Calculated properties

1. hexagonal Ti4InC2O (space group P-6m2): r2SCAN meta-GGA unit cell volume 99.34 Å³, number of formula units Z 1, volume per atom 12.42 Å³
2. LaZrC2 (space group R-3m): DFT (PBEsol) conventional cell volume (hexagonal axes, 12 atoms) 189.3 Å³
3. tetragonal VN (space group I4/mmm): MACE-MPA-0 (machine-learned potential) volume of the conventional unit cell 33.70 Å³, number of atoms in the cell 4, volume per atom 8.425 Å³
4. zinc-blende CdS (space group F-43m): r2SCAN meta-GGA unit cell volume (8 atoms) 204.1 Å³
5. inverse spinel Mg2TiO4 (space group Imma): rigid-ion Morse (force field) cell volume 307.6 Å³, number of formula units Z 4
6. tetragonal ZnMn4N5 (space group I4/m): r2SCAN meta-GGA cell volume 185.0 Å³, number of formula units Z 2
7. tetragonal WFeAl4 (space group P4/mmm): r2SCAN meta-GGA cell volume (6 atoms) 84.12 Å³, volume per atom 14.02 Å³
8. Sr7LaIr4Ta4O24 (space group R3): r2SCAN meta-GGA volume of the conventional unit cell (hexagonal axes) 1526 Å³, number of formula units Z 3, volume per atom 12.72 Å³
9. tetragonal La2ZnTiO6 (space group P4/mmm): DFT (PBEsol) unit-cell volume (Z = 1) 120.2 Å³
10. A15 V3Ir (space group Pm-3n): MS2 conventional cell volume (Z = 2) 106.6 Å³, volume per atom 13.32 Å³
11. monoclinic TmMoO4Cl (space group C2/m): r2SCAN meta-GGA volume of the conventional unit cell (28 atoms) 465.6 Å³, volume per atom 16.63 Å³
12. rock-salt LaN: DFT (PBE) unit cell volume (Z = 4) 149.5 Å³